Calculated properties

| formula | symmetry | system | method | remark | E_form (EF at midgap) [eV] |
|---|---|---|---|---|---|
| Sr4As2O | I4/mmm | O on the As site (OAs), in the growth that favours it most | r2SCAN+rVV10 with HSE06 band edges | - | 1.43 |
| AgHg2AlTe4 | I-42m | Hg on the Al site (HgAl), in the growth that favours it most | r2SCAN+rVV10 with HSE06 band edges | - | 0.35 |
| In3AsP2 | Cc | S on the P site (SP), site 4a at 0.38 0.42 0.13, in the growth that favours it most | r2SCAN+rVV10 with HSE06 band edges | - | -0.13 |
| AgCdInS3 | Cm | In vacancy (VIn), in the growth that favours it most | r2SCAN+rVV10 with HSE06 band edges | further charges may be stable | 2.35 |
| 6H-RbMgF3 | - | Ba on the Rb site (BaRb), site 2b at 0 0 0.25, in the growth that favours it most | r2SCAN with HSE06 band edges | further charges may be stable | -2.32 |
| TaON | C2/m | N vacancy (VN), site 4i at 0.05 0 0.86, in the growth that favours it most | r2SCAN with HSE06 band edges | further charges may be stable | 0.18 |
| beta-NaFeO2-type LiInSe2 | - | Se vacancy (VSe), site 4a at 0.08 0.63 0.38, in the growth that favours it most | r2SCAN+rVV10 with HSE06 band edges | - | 1.12 |
| Mg2Si2As3P | C2 | H interstitial (H_i), in the growth that favours it most | r2SCAN with HSE06 band edges | - | 1.51 |
| ZnRh2Se4 | Fd-3m | Zn on the Rh site (ZnRh), in the growth that favours it most | r2SCAN with HSE06 band edges | further charges may be stable | 0.94 |
| La2GaN3 | C2/c | N vacancy (VN), site 4e at 0 0.6 0.25, in equilibrium with the phases into which the crystal would decompose | r2SCAN with HSE06 band edges | further charges may be stable | 0.36 |
| Ca2Hf7O16 | R-3 | La on the Ca site (LaCa), in the growth that favours it most | r2SCAN with HSE06 band edges | - | -1.49 |
| litharge (PbO) | - | Pb vacancy (VPb), in the growth that favours it most | r2SCAN+rVV10 with HSE06 band edges | further charges may be stable | 1.90 |
| MgZnSe2 | Pmn21 | Li on Mg's site, in the growth that favours it most | r2SCAN+rVV10 with HSE06 band edges | further charges may be stable | 0.07 |
| Al2SbAs | P-4m2 | O on the Sb site (OSb), in the growth that favours it most | r2SCAN+rVV10 with HSE06 band edges | - | 2.61 |
| alpha-Bi2O3 | P21/c | Zr on Bi's site, site 4e at 0.46 0.54 0.72, in the growth that favours it most | r2SCAN with HSE06 band edges | further charges may be stable | 0.85 |
| NbFeSb half-Heusler | - | As on the Sb site (AsSb), in the growth that favours it most | r2SCAN with HSE06 band edges | - | 0.52 |